DFT results

* HfZr₄Zn(101) surface (P4/mmm, no. 123), d_slab = 12.2 Å: DFT-PBEsol surface formation energy 1.9 J/m^2
* Sr3V2O8 (C2), (100) surface, 4.4 Å film: BLYP (remark: doubtful: it includes the strain energy of another functional's geometry) surface formation energy 0.7 J/m^2
* Pb₁₅CdTe₁₆(210) surface (Im3̄m, no. 229): DFT-r2SCAN surface formation energy 0.3 J/m^2
* MgRhPdZn(110) surface (F4̄3m, no. 216), d_slab = 6.4 Å: HISS+SOC (remark: doubtful: it includes the strain energy of another functional's geometry) surface formation energy 1.6 J/m^2
* KC₆HO₄Cl₂·2H₂O(101̄) surface (P2₁/c, no. 14), H-terminated, with O (out of CO), H (out of CHO₂), KHO (out of KHOCl), Cl (out of KHOCl), H, CO, CHO₂, CH₂OCl, C, C₂O, C₂O, C, CH₂OCl, CO₂ (out of CHO₂), C (out of CO) and KHOCl beneath: r2SCAN+rVV10 surface formation energy 0.3 J/m^2
* TaWN(100) surface (P4/nmm, no. 129), d_slab = 9.2 Å: rev-vdW-DF2 (remark: doubtful: it includes the strain energy of another functional's geometry) surface formation energy 3.8 J/m^2
* CaScTaIr₂(100) surface (I4̄m2, no. 119), d_slab = 8.7 Å: DFT (LDA) (remark: doubtful: it includes the strain energy of another functional's geometry) surface formation energy 1.7 J/m^2
* BiTaO₄(010) surface (P1̄, no. 2): DFT-r2SCAN surface formation energy 0.7 J/m^2
* Hf₂(CN₂)N₂(101̄0) surface (P3̄m1, no. 164), terminated by half a layer of CN₂, with HfN beneath: DFT-r2SCAN surface formation energy 1.4 J/m^2
* Mg₂MnF₆(100) surface (P4₂/mnm, no. 136): r2SCAN+U surface formation energy 0.8 J/m^2
* Zn2Sn2SbAs3 (C2), (210) surface: r2SCAN+rVV10 surface formation energy 0.8 J/m^2
* BaMg₂Bi₂(011̄1) surface (P3̄m1, no. 164): r2SCAN+rVV10 surface formation energy 0.5 J/m^2